Q: What does r²SCAN give for NaSi2H (#156)?
A: The ρ is 1.92 g cm⁻³, the signed distance to the hull of all other phases (positive above) is 51 meV/atom and the cohesion energy is 3.28 eV atom⁻¹.

Q: What does GGA-PBEsol give for Ti2CN (#123)?
A: The ρ is 5.282 g cm⁻³, the ⟨dNN⟩ is 2.123 Å, the average distance from C to its 6 nearest neighbors is 2.123 Å and the average distance from N to its 6 nearest neighbors is 2.123 Å.

Task: estimate the r²SCAN result for TiSi2O6 (#15).
Answer: ρ 3.17 g cm⁻³ and cohesion energy 6.55 eV atom⁻¹

Task: estimate the r2SCAN+rVV10 result for Sb2O3 (#36).
Answer: ρ 5.63 g cm⁻³ and cohesion energy 4.26 eV atom⁻¹
When Sb2O3 (phase not stated) is measured, the cohesive energy is 4.14 eV per atom (heats of formation). When Sb2O3 (valentinite, Pccn) is measured, the density is 5.7 g/cm³.

Task: estimate the r2SCAN+D4 result for alpha-Sb2Te3.
Answer: ρ 6.28 g cm⁻³ and signed distance to the hull of all other phases (positive above) -36 meV/atom
As measured, it has a density of 6.52 g/cm³ (rhombohedral, 298 K).

Task: estimate the r²SCAN result for TaVN2 (#25).
Answer: ρ 11.10 g cm⁻³, ⟨dNN⟩ 2.137 Å, cell length a 2.776 Å, unit-cell parameter b 2.857 Å, cell length c 4.900 Å and average distance from the V site to its 6 nearest neighbors 2.133 Å

Q: What does r²SCAN give for NaYS2 (C2/m)?
A: The ρ is 3.28 g cm⁻³, the signed distance to the hull of all other phases (positive above) is 19 meV/atom and the cohesion energy is 4.90 eV atom⁻¹.

Task: estimate the GGA-PBE result for K2LiIrO6 (#225).
Answer: ρ 4.61 g cm⁻³, signed distance to the hull of all other phases (positive above) 31 meV/atom and cohesion energy 4.01 eV atom⁻¹

Q: What does r²SCAN give for Zr2RuAl3 (#194)?
A: The ρ is 5.90 g cm⁻³, the cohesion energy is 5.43 eV atom⁻¹ and the total density of states (TDOS) at EF is 0.58 per eV per atom.

Task: estimate the r²SCAN result for LuCuSb2 (P4/nmm).
Answer: ρ 9.10 g cm⁻³, signed distance to the hull of all other phases (positive above) 37 meV/atom, cohesion energy 3.90 eV atom⁻¹ and total density of states (TDOS) at EF 0.28 per eV per atom

Task: estimate the r²SCAN result for Rb2ThF6 (#189).
Answer: ρ 5.50 g cm⁻³ and cohesion energy 5.29 eV atom⁻¹

Task: estimate the r2SCAN+rVV10 result for Ba2HfTiSe6 (#8).
Answer: ρ 5.96 g cm⁻³, signed distance to the hull of all other phases (positive above) 27 meV/atom and cohesion energy 5.06 eV atom⁻¹